When trigonal Ga₃AlAs₄ [P3m1, #156] is calculated with DFT-PBE, the unit cell volume is 189.6 Å³ and the number of formula units Z is 1.

When monoclinic nickel tetrafluoride [C2/m, #12] is calculated with r²SCAN+U+rVV10, the volume of the conventional unit cell (10 atoms) is 123.6 Å³ and the volume per atom is 12.36 Å³.

We ran r²SCAN+rVV10 on trigonal TiSnTaSe₆ [P3m1, #156] and found that its cell volume is 211.7 Å³ and its number of atoms in the cell is 9.

When tetragonal MgTaNi₂ [P4/mmm, #123] is calculated with DFT-PBEsol, the cell volume V (Z = 1) is 58.53 Å³.

When In2Al3P3As2 [Cm] is calculated with DFT-PBEsol, the conventional cell volume is 464.1 Å³ and the number of formula units Z is 2.

We ran PET-MAD-S 1.6 (machine-learned potential) on KNaCdSiS2Se2 [P1] and found that its volume of the unit cell is 199.5 Å³ and its number of atoms in the cell is 8.

When C3N4 [I-42m] is calculated with DFT-r2SCAN, the volume of the conventional unit cell is 82.60 Å³, the number of atoms in the cell is 14 and the volume per atom is 5.900 Å³.

When monoclinic InGaAl₄N₆ [Pm, #6] is calculated with DFT-PBE, the unit-cell volume (12 atoms) is 139.7 Å³.

We ran r²SCAN+D3(BJ) on rhombohedral Te₃As₄ [R3̄m, #166] and found that its unit cell volume (hexagonal axes, Z = 6) is 1083 Å³ and its volume per atom is 25.78 Å³.

We ran DFT-PBEsol on monoclinic RbNaTiO₃ [C2/c, #15] and found that its unit cell volume is 355.4 Å³ and its number of atoms in the cell is 24.

When Hf3TaSSe7 [Cm] is calculated with PBE+D3(BJ), the volume of the conventional unit cell (24 atoms) is 549.5 Å³.

We ran PBE+D3(BJ) on orthorhombic GeSi₃O₈ [Cmmm, #65] and found that its conventional cell volume is 199.4 Å³ and its number of formula units Z is 2.

We ran MACE-MPA-0 (machine-learned potential) on tetragonal Ta₂W₂Ru [I4/mmm, #139] and found that its cell volume (Z = 2) is 164.2 Å³.

When trigonal TlGeS [P3̄m1, #164] is calculated with r²SCAN+rVV10, the volume of the unit cell (Z = 2) is 164.5 Å³.

We ran r²SCAN+rVV10 on rhombohedral CrTiO₃ [R3̄, #148] and found that its volume of the conventional unit cell (hexagonal axes, Z = 6) is 299.7 Å³.

When Ga6BSi2 [P-62m] is calculated with DFT-PBE, the unit cell volume is 148.9 Å³ and the number of atoms in the cell is 9.

We ran PBE0 on pyrite-type MnTe2 [Pa-3] and found that its volume of the conventional unit cell is 341.5 Å³ and its number of atoms in the cell is 12.

We ran DFT-HSE06 on tetragonal CaZnPF [P4/nmm, #129] and found that its conventional cell volume is 133.1 Å³ and its number of atoms in the cell is 8.

When brookite TiO2 [Pbca] is calculated with rigid-ion Morse (force field), the cell volume V is 259.5 Å³ and the number of atoms in the cell is 24.

We ran DFT (LDA) on Mg2CdSn5Se8 [Pm] and found that its unit cell volume (Z = 1) is 419.2 Å³.

We ran DFT-PBEsol on rhombohedral ZnPbF₆ [R3̄, #148] and found that its conventional cell volume (hexagonal axes) is 343.2 Å³, its number of atoms in the cell is 24 and its volume per atom is 14.30 Å³.

We ran DFT-r2SCAN on Sc5Sb3S [P63/mcm] and found that its unit cell volume is 383.2 Å³ and its number of atoms in the cell is 18.

We ran r²SCAN+rVV10 on orthorhombic LiSrGdTe₃ [Cmcm, #63] and found that its cell volume V is 740.4 Å³ and its number of formula units Z is 4.

When monoclinic germanium dioxide [C2/m, #12] is calculated with DFT-PBEsol, the unit cell volume (18 atoms) is 179.2 Å³ and the volume per atom is 9.953 Å³.